First-principles data

LiBa2GaO4 (P21/m) by HSE06 -> calculated smallest direct band-gap energy Eg,dir 5.20 eV, calculated band gap with SOC 5.17 eV
ordered Ba0.5Sr0.5AuSi (P-6m2), 4 + 4 superlattice by r2SCAN -> E_f -0.69 eV atom⁻¹
Y6Rh5Au (Cmmm) by r2SCAN -> minimum Y–Rh interatomic distance 2.94 Å, minimum Y–Au interatomic distance 3.01 Å
HfRu(100)/LiH(100) Schottky contact by r2SCAN+rVV10 with HSE06 band edges (remark: this method failed a lab check: a barrier's change between two metals on one substrate) -> barrier height ΦBn 0.673 eV, barrier height ΦBp 3.29 eV
Sr4CoCuAg2N2 (I4/mmm) by optB88-vdW+SOC -> magnetic moment per atom 0.12 μ_B/atom
Sr3La2N4 (C2/m) by r2SCAN -> average Sr Bader charge 1.40 e, average La Bader charge 1.59 e, average N Bader charge -1.85 e
InHBr2 (I4/mcm) by PBEsol -> calculated electronic band gap 0.85 eV
PdInSb (P42/mmc) by r2SCAN -> average volume per atom 22.8 Å³/atom
MnReF6 (R-3) by r2SCAN+U, with HSE06's ε∞ -> highest phonon frequency at Γ with the non-analytical term correction 638 cm⁻¹, static birefringence 0.13
BaCr(PO4)2 (P-3) by r2SCAN+U -> calculated electronic band gap 0.40 eV
Y8P3NS3 (R-3m) by r2SCAN -> average volume per atom 22.4 Å³/atom
scheelite-type LuVO4 (I41/a), Ir substituting for V, 1 in 4 by r2SCAN+D3(BJ)-ATM -> total magnetic moment per cell 2 μ_B, largest local magnetic moment (spin contribution) 0.881 μ_B